Simulation summary

Compound & Symmetry & Method & Result \\
\hline
orthorhombic Y₆NiRu₅ & Cmmm & r2SCAN meta-GGA & N_4d(E_F) of Y in states/(eV·Y atom) 0.36; N_3d(E_F) of Ni in states/(eV·Ni atom) 0.44; N_4d(E_F) of Ru in states/(eV·Ru atom) 0.50 \\
orthorhombic Ti₂IrZn₂ & Cmmm & r2SCAN meta-GGA & N_3d(E_F) of Ti in states/(eV·Ti atom) 0.91; N_5d(E_F) of Ir in states/(eV·Ir atom) 0.33; N_3d(E_F) of Zn in states/(eV·Zn atom) 0.013 \\
cubic ordered Nb₃Ga₀.₅Al₀.₅ & Pm3̄ & r2SCAN meta-GGA & N_4d(E_F) of Nb in states/(eV·Nb atom) 1.59; N_4s(E_F) of Ga in states/(eV·Ga atom) 0.048; N_4p(E_F) of Ga in states/(eV·Ga atom) 0.48; N_3p(E_F) of Al in states/(eV·Al atom) 0.41 \\
trigonal Y₂PdAl₆ & P3̄m1 & r2SCAN meta-GGA & N_4d(E_F) of Y in states/(eV·Y atom) 0.77; N_4d(E_F) of Pd in states/(eV·Pd atom) 0.25; N_3p(E_F) of Al in states/(eV·Al atom) 0.25 \\
orthorhombic BaSrAgAu & Amm2 & r2SCAN meta-GGA & N_5d(E_F) of Ba in states/(eV·Ba atom) 0.97; N_4d(E_F) of Sr in states/(eV·Sr atom) 0.67; N_4d(E_F) of Ag in states/(eV·Ag atom) 0.029; N_5d(E_F) of Au in states/(eV·Au atom) 0.038 \\
Ca8LaPt6 & R-3 & r2SCAN meta-GGA & N_3d(E_F) of Ca in states/(eV·Ca atom) 0.24; N_5d(E_F) of La in states/(eV·La atom) 0.40; N_4f(E_F) of La in states/(eV·La atom) 0.074; N_5d(E_F) of Pt in states/(eV·Pt atom) 0.069 \\
Ti3Ir2Zn3 & P-62m & r2SCAN meta-GGA & N_3d(E_F) of Ti in states/(eV·Ti atom) 0.99; N_5d(E_F) of Ir in states/(eV·Ir atom) 0.18; N_3d(E_F) of Zn in states/(eV·Zn atom) 0.011 \\
hexagonal YbRhSn & P6̄2m & r2SCAN meta-GGA & N_5d(E_F) of Yb in states/(eV·Yb atom) 0.30; N_4f(E_F) of Yb in states/(eV·Yb atom) 1.54; N_4d(E_F) of Rh in states/(eV·Rh atom) 0.48; N_5s(E_F) of Sn in states/(eV·Sn atom) 0.031; N_5p(E_F) of Sn in states/(eV·Sn atom) 0.48 \\
C15 GdFe₂ & - & r2SCAN meta-GGA & N_5d(E_F) of Gd in states/(eV·Gd atom) 0.45; N_4f(E_F) of Gd in states/(eV·Gd atom) 0.009; N_3d(E_F) of Fe in states/(eV·Fe atom) 0.66 \\
tetragonal TiNb₃ & P4/mmm & r2SCAN meta-GGA & N_3d(E_F) of Ti in states/(eV·Ti atom) 1.48; N_4d(E_F) of Nb in states/(eV·Nb atom) 1.20 \\
monoclinic Nb₂Cr₄Zn₃C₃ & C2/c & r2SCAN meta-GGA & N_4d(E_F) of Nb in states/(eV·Nb atom) 0.42; N_3d(E_F) of Cr in states/(eV·Cr atom) 0.45; N_3d(E_F) of Zn in states/(eV·Zn atom) 0.010; N_2p(E_F) of C in states/(eV·C atom) 0.052 \\
orthorhombic Mn₃RhPt₄ & Cmmm & r2SCAN meta-GGA & N_3d(E_F) of Mn in states/(eV·Mn atom) 0.26; N_4d(E_F) of Rh in states/(eV·Rh atom) 1.29; N_5d(E_F) of Pt in states/(eV·Pt atom) 0.47 \\